AgCu₂SbS₄ (#121)
functional: SevenNet-l3i5 (machine-learned potential)
second-order elastic constant C44: 18.51 GPa
νH: 0.391
polycrystalline longitudinal sound velocity: 4.220 km s⁻¹
transverse sound velocity vt of the polycrystalline aggregate: 1.785 km s⁻¹
elastic-constant Debye temperature TD: 216.3 K

C₁₇H₁₄AgClN₂O₅ (#11)
functional: r2SCAN+rVV10
density-of-states mass of conduction electrons: 3.2 m0
electron effective density of states (Nc) at 300 K: 1.4e+20 per cm³
ΔE to next CB: 0.00 eV
hole mass: 2.7 m0
valence-band density-of-states effective mass: 6.7 m0
valence band effective density of states Nv at 300 K: 4.4e+20 per cm³

Sr₂Pt₃LiAs₄ (#115), in the unit cell of Sr₂Pt₃LiSb₄
functional: mBEEF
remark: doubtful
mean density of states in a window of roughly ±0.2 eV centred on EF: 0.357 states/eV per atom

Ba3Zn2Ga4 (P-6m2)
functional: r2SCAN
magnetic moment: 0.01 μB per atom

LaPbSbO₆ (#149), pressurized to 5 GPa
functional: PBEsol
softest optical mode frequency at q = 0 (negative if unstable): 76.43 1/cm
mean high-frequency relative permittivity: 4.445
long-wavelength refractive index n∞ averaged over polarisation directions: 2.108
ne − no: -0.149

Ag₂AuNpO₆ (#12)
functional: r2SCAN shifted to the HSE06 gap
RI (long-wavelength limit): 2.69
ε∞: 7.26
refractive index at a wavelength of 589 nm: 3.00
Δn (long-wavelength limit): 0.289
optical anisotropy Δn (589 nm): 0.251
photon energy at which the direct absorption coefficient reaches 1 μm⁻¹: 1.61 eV

ordered CuIn₀.₅Ga₀.₅W₂O₈ (#5)
functional: MACE-MPA-0 (machine-learned potential)
atomic volume: 11.9 Å³/atom

Ba₆Pt₂CuBr₃ (#12)
functional: r2SCAN+rVV10
D(EF) with spin-orbit interaction: 0.68 per eV per atom

(H3O)F (Pnma)
functional: r2SCAN+rVV10 shifted to the HSE06 gap
photon energy at which the direct absorption coefficient reaches 1 μm⁻¹: 9.57 eV
calculated optical absorption onset relative to Eg: 0.38 eV
photon energy at which the direct absorption coefficient reaches 10 μm⁻¹: 9.95 eV
absorption coefficient at 589 nm from direct transitions: 0.00 per μm
ideal solar cell efficiency for a 0.5 μm thick absorber with direct absorption only: 0.0 %

Cs₄SrSn₃Se₉ (#146)
functional: r2SCAN and r2SCAN+rVV10
ε∞: 4.91
ionic contribution to the dielectric constant: 4.04
refractive index: 2.22
birefringence magnitude: 0.000
reflectivity below the band gap: 0.143
αe: 80.2 Å³ per formula unit

WAu5Pd2 (Fmmm)
functional: EAM (force field)
softest optical mode frequency at q = 0 (negative if unstable): 54.33 1/cm

ordered Mg₀.₅Cd₀.₅SiAs₂ (#82), evaluated at temperature T = 300 K
functional: r2SCAN
median mean free path of heat-carrying phonons: 270 nm
median vg of heat-carrying phonons: 2.5 km s⁻¹
median lifetime of heat-carrying phonons: 87 ps

HgCdS2 (R3m)
functional: HSE06 + spin-orbit coupling
S (undoped, τ ∝ 1/DOS, 600 K): -899 μV/K
S (undoped, τ ∝ 1/DOS, 900 K): -587 μV/K

Hf₃Zr₃AuSn (#146)
functional: HSE06
formation energy: -0.32 eV atom⁻¹

SrSiO₃ (#167)
functional: r2SCAN + spin-orbit coupling
valence-band spin splitting: 0.00 meV
spin-splitting parameter α of the valence band: 0.00 eV Å
CB spin splitting: 0.00 meV
CB spin-splitting coefficient α: 0.00 eV Å

PdSn4 (Ccce)
functional: r2SCAN
Pd 4d orbital occupancy per atom: 9.3
palladium 4d band centre (filled states only, Fermi level at zero): -3.79 eV
Sn 5s orbital occupancy per atom: 1.6
tin 5s band centre (filled states only, Fermi level at zero): -6.88 eV
Sn 5p orbital occupancy per atom: 2.4
tin 5p band centre (filled states only, Fermi level at zero): -3.32 eV